At the r2SCAN level, Al4Au2SiY (No. 129) shows a ħω_p of 4.38 eV, a r.m.s. Fermi speed of 8.55 ×10⁵ m/s, a ρ_0 × λ of 23.5 ×10⁻¹⁶ Ω m², a lowest plasma frequency ω_p of 3.95 eV, a highest plasma frequency ω_p in any direction of 4.58 eV and a ρ × λ (best axis) of 23.1 ×10⁻¹⁶ Ω m².
At the r2SCAN level, Ba8IrPdAu2 (P2/m) shows a ħω_p of 1.81 eV, a r.m.s. Fermi speed of 3.49 ×10⁵ m/s, a ρ_0 × λ of 55.3 ×10⁻¹⁶ Ω m², a lowest plasma frequency ω_p of 1.63 eV, a highest plasma frequency ω_p in any direction of 1.93 eV and a ρ × λ (best axis) of 52.1 ×10⁻¹⁶ Ω m².
At the r2SCAN+U level, NiO9Rh2Sr3 (No. 164) shows a ħω_p of 1.60 eV, a r.m.s. Fermi speed of 2.01 ×10⁵ m/s, a ρ_0 × λ of 41.7 ×10⁻¹⁶ Ω m², a lowest plasma frequency ω_p of 1.09 eV, a highest plasma frequency ω_p in any direction of 1.79 eV and a ρ × λ (best axis) of 33.5 ×10⁻¹⁶ Ω m².
According to r2SCAN, Ca2MgRh4Sb3 (No. 115) has a ħω_p of 3.47 eV, a r.m.s. Fermi speed of 4.12 ×10⁵ m/s, a ρ_0 × λ of 18.7 ×10⁻¹⁶ Ω m², a lowest plasma frequency ω_p of 3.20 eV, a highest plasma frequency ω_p in any direction of 3.60 eV and a ρ × λ (best axis) of 16.5 ×10⁻¹⁶ Ω m².
According to r2SCAN, B4Fe4Sc (No. 86) has a ħω_p of 1.21 eV, a r.m.s. Fermi speed of 1.22 ×10⁵ m/s, a ρ_0 × λ of 44.3 ×10⁻¹⁶ Ω m², a lowest plasma frequency ω_p of 1.15 eV, a highest plasma frequency ω_p in any direction of 1.33 eV and a ρ × λ (best axis) of 41.0 ×10⁻¹⁶ Ω m².
At the r2SCAN level, Al2Pd5Pu (No. 139) shows a ħω_p of 3.53 eV, a r.m.s. Fermi speed of 5.42 ×10⁵ m/s, a ρ_0 × λ of 22.7 ×10⁻¹⁶ Ω m², a lowest plasma frequency ω_p of 2.64 eV, a highest plasma frequency ω_p in any direction of 3.89 eV and a ρ × λ (best axis) of 18.3 ×10⁻¹⁶ Ω m².
At the r2SCAN level, CrNa2S6Sb2 (No. 12) shows a ħω_p of 1.53 eV, a r.m.s. Fermi speed of 2.57 ×10⁵ m/s, a ρ_0 × λ of 61.6 ×10⁻¹⁶ Ω m², a lowest plasma frequency ω_p of 0.60 eV, a highest plasma frequency ω_p in any direction of 1.98 eV and a ρ × λ (best axis) of 39.5 ×10⁻¹⁶ Ω m².
According to r2SCAN, NiPtScSn (No. 216) has a ħω_p of 4.67 eV, a r.m.s. Fermi speed of 5.06 ×10⁵ m/s and a ρ_0 × λ of 11.9 ×10⁻¹⁶ Ω m².
According to r2SCAN, ScNbRh6 (Fm-3m) has a ħω_p of 6.10 eV, a r.m.s. Fermi speed of 6.03 ×10⁵ m/s and a ρ_0 × λ of 8.43 ×10⁻¹⁶ Ω m².
At the r2SCAN level, Ta2Zr (No. 194) shows a ħω_p of 3.25 eV, a r.m.s. Fermi speed of 2.28 ×10⁵ m/s, a ρ_0 × λ of 11.7 ×10⁻¹⁶ Ω m², a lowest plasma frequency ω_p of 2.99 eV, a highest plasma frequency ω_p in any direction of 3.37 eV and a ρ × λ (best axis) of 10.8 ×10⁻¹⁶ Ω m².
According to r2SCAN, AlNi3Pt4 (No. 139) has a ħω_p of 4.59 eV, a r.m.s. Fermi speed of 3.74 ×10⁵ m/s, a ρ_0 × λ of 10.7 ×10⁻¹⁶ Ω m², a lowest plasma frequency ω_p of 3.99 eV, a highest plasma frequency ω_p in any direction of 4.87 eV and a ρ × λ (best axis) of 9.33 ×10⁻¹⁶ Ω m².
According to r2SCAN, MgSc6Y (No. 187) has a ħω_p of 2.01 eV, a r.m.s. Fermi speed of 2.17 ×10⁵ m/s, a ρ_0 × λ of 29.3 ×10⁻¹⁶ Ω m², a lowest plasma frequency ω_p of 1.59 eV, a highest plasma frequency ω_p in any direction of 2.66 eV and a ρ × λ (best axis) of 18.0 ×10⁻¹⁶ Ω m².
At the r2SCAN level, GeIn2Pd8 (No. 71) shows a ħω_p of 4.86 eV, a r.m.s. Fermi speed of 6.46 ×10⁵ m/s, a ρ_0 × λ of 14.6 ×10⁻¹⁶ Ω m², a lowest plasma frequency ω_p of 4.11 eV, a highest plasma frequency ω_p in any direction of 5.34 eV and a ρ × λ (best axis) of 12.7 ×10⁻¹⁶ Ω m².
According to r2SCAN, NbSn2Ti3 (No. 164) has a ħω_p of 1.98 eV, a r.m.s. Fermi speed of 2.25 ×10⁵ m/s, a ρ_0 × λ of 30.3 ×10⁻¹⁶ Ω m², a lowest plasma frequency ω_p of 1.82 eV, a highest plasma frequency ω_p in any direction of 2.27 eV and a ρ × λ (best axis) of 22.6 ×10⁻¹⁶ Ω m².
According to r2SCAN, Y3MgRu2 (P4/mmm) has a ħω_p of 4.37 eV, a r.m.s. Fermi speed of 5.30 ×10⁵ m/s, a ρ_0 × λ of 14.7 ×10⁻¹⁶ Ω m², a lowest plasma frequency ω_p of 4.33 eV, a highest plasma frequency ω_p in any direction of 4.40 eV and a ρ × λ (best axis) of 14.6 ×10⁻¹⁶ Ω m².
At the r2SCAN level, Al12Au7La2 (No. 147) shows a ħω_p of 3.99 eV, a r.m.s. Fermi speed of 5.84 ×10⁵ m/s, a ρ_0 × λ of 19.1 ×10⁻¹⁶ Ω m², a lowest plasma frequency ω_p of 3.44 eV, a highest plasma frequency ω_p in any direction of 4.90 eV and a ρ × λ (best axis) of 13.5 ×10⁻¹⁶ Ω m².
At the r2SCAN level, LaZnIn5 (P4/mmm) shows a ħω_p of 5.58 eV, a r.m.s. Fermi speed of 9.15 ×10⁵ m/s, a ρ_0 × λ of 15.6 ×10⁻¹⁶ Ω m², a lowest plasma frequency ω_p of 5.41 eV, a highest plasma frequency ω_p in any direction of 5.66 eV and a ρ × λ (best axis) of 14.9 ×10⁻¹⁶ Ω m².
According to r2SCAN, CaGa2Pt2Sc (No. 164) has a ħω_p of 5.02 eV, a r.m.s. Fermi speed of 5.80 ×10⁵ m/s, a ρ_0 × λ of 12.2 ×10⁻¹⁶ Ω m², a lowest plasma frequency ω_p of 3.69 eV, a highest plasma frequency ω_p in any direction of 5.57 eV and a ρ × λ (best axis) of 10.3 ×10⁻¹⁶ Ω m².
At the r2SCAN level, Mg3P4Pd7 (No. 12) shows a ħω_p of 3.42 eV, a r.m.s. Fermi speed of 4.03 ×10⁵ m/s, a ρ_0 × λ of 18.7 ×10⁻¹⁶ Ω m², a lowest plasma frequency ω_p of 2.76 eV, a highest plasma frequency ω_p in any direction of 3.94 eV and a ρ × λ (best axis) of 13.9 ×10⁻¹⁶ Ω m².
According to r2SCAN+rVV10, AgSe2Sn2Te (No. 36) has a ħω_p of 2.23 eV, a r.m.s. Fermi speed of 3.74 ×10⁵ m/s, a ρ_0 × λ of 40.8 ×10⁻¹⁶ Ω m², a lowest plasma frequency ω_p of 1.13 eV, a highest plasma frequency ω_p in any direction of 3.01 eV and a ρ × λ (best axis) of 23.8 ×10⁻¹⁶ Ω m².
According to r2SCAN, MnFe2Rh (I-4m2) has a ħω_p of 3.95 eV, a r.m.s. Fermi speed of 2.91 ×10⁵ m/s, a ρ_0 × λ of 10.9 ×10⁻¹⁶ Ω m², a lowest plasma frequency ω_p of 3.55 eV, a highest plasma frequency ω_p in any direction of 4.65 eV and a ρ × λ (best axis) of 9.40 ×10⁻¹⁶ Ω m².
At the r2SCAN level, Al4AuRhY2 (No. 38) shows a ħω_p of 3.68 eV, a r.m.s. Fermi speed of 5.14 ×10⁵ m/s, a ρ_0 × λ of 20.3 ×10⁻¹⁶ Ω m², a lowest plasma frequency ω_p of 2.48 eV, a highest plasma frequency ω_p in any direction of 4.79 eV and a ρ × λ (best axis) of 12.4 ×10⁻¹⁶ Ω m².
According to r2SCAN, GaMoPd6 (No. 123) has a ħω_p of 2.78 eV, a r.m.s. Fermi speed of 3.16 ×10⁵ m/s, a ρ_0 × λ of 22.6 ×10⁻¹⁶ Ω m², a lowest plasma frequency ω_p of 1.80 eV, a highest plasma frequency ω_p in any direction of 3.16 eV and a ρ × λ (best axis) of 17.7 ×10⁻¹⁶ Ω m².
At the r2SCAN level, Pd8Se2Te (No. 12) shows a ħω_p of 3.45 eV, a r.m.s. Fermi speed of 4.03 ×10⁵ m/s, a ρ_0 × λ of 17.5 ×10⁻¹⁶ Ω m², a lowest plasma frequency ω_p of 2.47 eV, a highest plasma frequency ω_p in any direction of 3.95 eV and a ρ × λ (best axis) of 13.2 ×10⁻¹⁶ Ω m².